With Boltzmann transport with scattering in proportion to the density of states (r²SCAN's bands fitted to HSE06's, with spin-orbit coupling), we obtain for 1T-SnSe2 in P-3m1 (temperature: 600, bands: hse06, doping: 19) a thermopower at n = 10¹⁹ cm⁻³ and T = 600 K with a scattering rate proportional to the density of states of -337 μV K⁻¹ and a thermoelectric power for 10¹⁹ holes/cm³ at 600 K in the DOS scattering model of 441 μV K⁻¹.